First-principles data

| Crystal | Symmetry | Case | Method | Remark | Result |
|---|---|---|---|---|---|
| YGaH6 | R-3m | - | DFT-HSE06 | - | lowest optical-branch frequency at the BZ center (negative for an imaginary mode) -517.9 1/cm |
| CuAu-ordered CuInS2 | P-4m2 | - | WC | - | lowest optical-branch frequency at the BZ center (negative for an imaginary mode) 63.52 1/cm |
| Ac1 Ba1 Ga1 O4 | I4mm | - | DFT-r2SCAN | - | lowest optical-branch frequency at the BZ center (negative for an imaginary mode) 87.79 1/cm; mean electronic dielectric constant ε∞ 4.304; n∞ (orientational average) 2.075 |
| As1 F4 | P1 | at 3 GPa | MACE-MPA-0+D3(BJ) (machine-learned potential) | - | lowest optical-branch frequency at the BZ center (negative for an imaginary mode) 69.56 1/cm |
| Al5P4Sb | Imm2 | - | GFN1-xTB (tight binding) | - | lowest optical-branch frequency at the BZ center (negative for an imaginary mode) 39.83 1/cm |
| Ba2 La1 O6 Ru1 | P-1 | (100)-plane biaxial strain: -0.5% | DFT-HSE06 | not the ground state | lowest optical-branch frequency at the BZ center (negative for an imaginary mode) 21.44 1/cm |
| Hf2BTe | R-3m | - | DFT-PBEsol | - | lowest optical-branch frequency at the BZ center (negative for an imaginary mode) 115.8 1/cm; e-ph resistivity at 300 K (I ∥ ab) 18.91 uOhm cm; phonon-limited electrical resistivity ρc at 300 K 130.4 uOhm cm; λep 0.395; mean free path le of conduction electrons at 300 K 6.517 nm |
| Cu2 Se3 Si1 | Imm2 | - | DFT-r2SCAN | - | lowest optical-branch frequency at the BZ center (negative for an imaginary mode) 53.29 1/cm |